Computed values

Na2 O7 Pu2 in C2/m / r2SCAN / magnetisation 0.30 T
Ba10 Cu1 O30 W5 Zn4 in C2/m / r2SCAN / magnetisation 0.017 T
Sc3TaCo4 in P4/mmm / r2SCAN / magnetisation 0.22 T / spin polarisation at Fermi level 65 %
Zn3Fe4Mo6O24 in P-1 / r2SCAN+U / magnetisation 0.32 T
Ga3 In1 La3 in C2/m / r2SCAN / magnetisation 0.076 T / spin polarisation at Fermi level 56 %
Ni2 Ru1 Y8 in C2/m / r2SCAN / magnetisation 0.022 T / spin polarisation at Fermi level -7 %
Be1 K1 Te3 Ti1 in P2$_1$/m / r2SCAN+rVV10 / magnetisation 0.067 T / spin polarisation at Fermi level 100 %
Ce2P3N7 in C2/c / r2SCAN / magnetisation 0.16 T
Sb3 Sn1 Ti12 in Pmmm / r2SCAN / magnetisation 0.44 T / spin polarisation at Fermi level -24 %
C26H38CuN4O8 in P1 / r2SCAN+rVV10 / magnetisation 0.017 T
In5 Ir6 Mn1 in Cmmm / r2SCAN / magnetisation 0.29 T / spin polarisation at Fermi level 23 %
Sc4PdGa in Cm / r2SCAN / magnetisation 0.15 T / spin polarisation at Fermi level 35 %
Cr1 La1 O6 Pu1 in P-31c / r2SCAN / magnetisation 0.46 T
Ca1 Eu2 Po3 in P-3m1 / r2SCAN+rVV10 / magnetisation 0.75 T / spin polarisation at Fermi level 100 %
Ca2 Ir2 Mg1 in Immm / r2SCAN / magnetisation 0.059 T / spin polarisation at Fermi level -24 %
Cu3 O14 P4 in P-1 / r2SCAN / magnetisation 0.048 T